KNaTm2Pb4 (space group P4/mmm) / PBEsol, quasi-harmonic to first order, at constant pressure / Cp at 300 K (PBEsol) 207.2 J/(mol K)
delafossite AgAlO2 (space group R-3m) / PBEsol, quasi-harmonic to first order, at constant pressure, with the electrons' part, if any / Cp at 300 K (PBEsol) 74.8 J/(mol K)
ThAl3 (space group P63/mmc) / PBEsol, quasi-harmonic to first order, at constant pressure / Cp at 300 K (PBEsol) 93.6 J/(mol K)
Y3Tc (space group Pnma) / PBEsol, quasi-harmonic to first order, at constant pressure, with the electrons' part, if any / Cp at 300 K (PBEsol) 100.0 J/(mol K)
LaHfP2 (space group R-3m) / PBEsol, quasi-harmonic to first order, at constant pressure, with the electrons' part, if any / Cp at 300 K (PBEsol) 93.2 J/(mol K)
ErYbMg2 (space group P4/mmm) / PBEsol, quasi-harmonic to first order, at constant pressure, with the electrons' part, if any / Cp at 300 K (PBEsol) 101.6 J/(mol K)
SrTa2S4 (space group Imm2) / PBEsol, quasi-harmonic to first order, at constant pressure / Cp at 300 K (PBEsol) 155.4 J/(mol K)
TbHg (space group Pm-3m) / PBEsol, quasi-harmonic to first order, at constant pressure, with the electrons' part, if any / Cp at 300 K (PBEsol) 52.0 J/(mol K)